Computed values

- PuBrCl [P3m1]: r2SCAN+rVV10 nearest neighbours (Pu–Cl) 2.82 Å, nearest neighbours (Pu–Br) 2.94 Å
- Co₂RhTe₆ [C2/m]: r2SCAN meta-GGA nearest neighbours (Co–Te) 2.50 Å, nearest neighbours (Rh–Te) 2.65 Å
- La₂Rh₃Zn [R3̄m]: r2SCAN meta-GGA nearest neighbours (Rh–Zn) 2.59 Å, nearest neighbours (La–Rh) 2.89 Å
- BaCaMgAu₂ [I4̄m2]: r2SCAN meta-GGA nearest neighbours (Au–Au) 2.90 Å, nearest neighbours (Ca–Au) 2.95 Å, nearest neighbours (Mg–Au) 2.95 Å, nearest neighbours (Ba–Au) 3.58 Å
- KYbGeSe₄ [P2₁]: r2SCAN+rVV10 nearest neighbours (Ge–Se) 2.32 Å, nearest neighbours (Yb–Se) 2.90 Å, nearest neighbours (K–Se) 3.28 Å
- Sc₄HfAl₃ [P4/mmm]: r2SCAN meta-GGA nearest neighbours (Sc–Al) 2.93 Å, nearest neighbours (Sc–Hf) 3.14 Å
- YbRhB₄ [Pbam]: r2SCAN meta-GGA nearest neighbours (B–B) 1.73 Å, nearest neighbours (Rh–B) 2.23 Å, nearest neighbours (Yb–B) 2.60 Å
- NdPtAl [Pnma]: r2SCAN meta-GGA nearest neighbours (Pt–Al) 2.60 Å, nearest neighbours (Nd–Pt) 2.92 Å
- Ce5Sn3 [P63/mcm]: r2SCAN meta-GGA nearest neighbours (Ce–Sn) 3.22 Å, nearest neighbours (Ce–Ce) 3.30 Å
- Li2AgBi [F-43m]: r2SCAN meta-GGA nearest neighbours (Li–Ag) 2.94 Å, nearest neighbours (Li–Bi) 2.94 Å, nearest neighbours (Li–Li) 2.94 Å
- YMg₁₄Zr [Pm]: r2SCAN meta-GGA nearest neighbours (Mg–Mg) 3.01 Å, nearest neighbours (Mg–Zr) 3.12 Å, nearest neighbours (Y–Zr) 3.14 Å
- Pu₃PtIn₃Ge₂ [P6̄2m]: r2SCAN meta-GGA nearest neighbours (Pt–In) 2.83 Å, nearest neighbours (In–Ge) 2.85 Å, nearest neighbours (Pu–Pt) 3.05 Å
- Ga₃O₃(AsO₄) [R3m]: r2SCAN meta-GGA nearest neighbours (As–O) 1.66 Å, nearest neighbours (Ga–O) 1.87 Å
- Zr3Se2 [I4/mmm]: r2SCAN+rVV10 nearest neighbours (Zr–Se) 2.74 Å
- Sc₆Cu₁₆Al₇ [Fm3̄m]: r2SCAN meta-GGA nearest neighbours (Cu–Al) 2.43 Å, nearest neighbours (Sc–Cu) 2.84 Å
- YPd₆Sb₄ [P6̄m2]: r2SCAN meta-GGA nearest neighbours (Pd–Sb) 2.60 Å, nearest neighbours (Y–Sb) 3.25 Å
- Fr₂AgAlF₆ [Fm3̄m]: r2SCAN meta-GGA nearest neighbours (Al–F) 1.83 Å, nearest neighbours (Ag–F) 2.57 Å, nearest neighbours (Fr–F) 3.14 Å
- ZrTeSe [C2/m]: r2SCAN+rVV10 nearest neighbours (Zr–Se) 2.68 Å, nearest neighbours (Zr–Te) 2.91 Å
- Ba₂CaTe₂ [P4/mbm]: r2SCAN+rVV10 nearest neighbours (Ca–Te) 3.36 Å, nearest neighbours (Ba–Te) 3.40 Å
- NbOsTe4 [Pmn21]: r2SCAN+rVV10 nearest neighbours (Os–Te) 2.67 Å, nearest neighbours (Nb–Te) 2.68 Å
- CuPdF₆ [P1̄]: r2SCAN meta-GGA nearest neighbours (Cu–F) 1.89 Å, nearest neighbours (Pd–F) 1.91 Å
- Ba₃Ac₂PuN₆ [C2/m]: r2SCAN meta-GGA nearest neighbours (Pu–N) 2.13 Å, nearest neighbours (Ac–N) 2.67 Å, nearest neighbours (Ba–N) 2.70 Å
- Ba₃PoSe₂ [P3̄m1]: r2SCAN+rVV10 nearest neighbours (Ba–Se) 3.33 Å, nearest neighbours (Ba–Po) 3.52 Å
- Zr6RuSi2 [P-62m]: r2SCAN meta-GGA nearest neighbours (Zr–Ru) 2.65 Å, nearest neighbours (Zr–Si) 2.86 Å
- KCd₂IO₆ [R3]: r2SCAN meta-GGA nearest neighbours (I–O) 1.89 Å, nearest neighbours (Cd–O) 2.19 Å, nearest neighbours (K–O) 2.50 Å
- LiPaAsN [P4/nmm]: r2SCAN meta-GGA nearest neighbours (Pa–N) 2.28 Å, nearest neighbours (Li–As) 2.57 Å
- AgBiS₂ [R3̄m]: r2SCAN+rVV10 nearest neighbours (Ag–S) 2.33 Å, nearest neighbours (Bi–S) 2.81 Å
- Cu₄AuIn [F4̄3m]: r2SCAN meta-GGA nearest neighbours (Cu–Cu) 2.46 Å, nearest neighbours (Cu–Au) 2.88 Å, nearest neighbours (Cu–In) 2.88 Å
- BaCu(SO₄)₂ [P1̄]: r2SCAN+U nearest neighbours (S–O) 1.46 Å, nearest neighbours (Cu–O) 1.99 Å, nearest neighbours (Ba–O) 2.85 Å
- Ti₅Co₆In [Cmmm]: r2SCAN meta-GGA nearest neighbours (Ti–Co) 2.50 Å, nearest neighbours (Co–In) 2.67 Å
- BaYSn [P4/nmm]: r2SCAN meta-GGA nearest neighbours (Y–Sn) 3.22 Å, nearest neighbours (Ba–Sn) 3.74 Å
- PbBiIO₆ [P312]: r2SCAN meta-GGA nearest neighbours (I–O) 1.90 Å, nearest neighbours (Bi–O) 2.35 Å, nearest neighbours (Pb–O) 2.59 Å